Calculated properties

orthorhombic AgC₄N₃ [Cmcm] was studied in DFT (r2SCAN), where its volume equals 21.2 Å³/atom.

Experimentally, unstrained ZnO (zinc blende, F-43m) has a band gap of 3.27 eV. Within PBE+D3(BJ), cubic ZnO [F-43m] (-2% biaxial strain in the (111) plane) is found to have a calculated Eg of 0.69 eV.

orthorhombic AcN [Pnma] was studied in r2SCAN+rVV10, where its ρ equals 9.52 g/cc, its energy relative to competing phases equals -167 meV atom⁻¹ and its atomisation energy per atom equals 5.67 eV per atom.

tetragonal Hf₅Ni₈Ir₂Pt₅ [P4/mmm] was studied in DFT (r2SCAN), where its compression modulus equals 225 GPa.

Within vdW-DF3-opt2, orthorhombic LiGaS₂ [Pmc2₁] is found to have a formation energy of -1.07 eV per atom.

rhombohedral Na₂MgMn₂O₆ [R-3] was studied in r2SCAN+U, where its calculated smallest direct gap equals 2.80 eV.

rhombohedral ScNbC₂ [R-3m] (+1% biaxial strain in the (0001) plane) was studied in MACE-MPA-0 (machine-learned potential), where its ΔE vs. the undeformed cell equals 3.038 meV atom⁻¹ and its average in-plane normal stress (+ tensile, − compressive) equals 4.029 GPa.

tetragonal ThMnPN [P4/nmm] was studied in DFT (r2SCAN), where its magnetization M equals 0.00 μB per atom.

tetragonal LuOBr [P4/nmm] was studied in hybrid DFT (HSE06), where its calculated smallest direct gap equals 5.49 eV.

tetragonal NdPt₂Ge₂ [I4/mmm] was studied in r2SCAN+rVV10, where its volume equals 18.9 Å³/atom.

Within SevenNet-l3i5 (machine-learned potential), rhombohedral TiMoC [R3m] is found to have a formation energy of -0.48 eV per atom.

tetragonal BInN₂ [I-42d] was studied in PET-OMAD-S (machine-learned potential), where its volume equals 9.5 Å³/atom.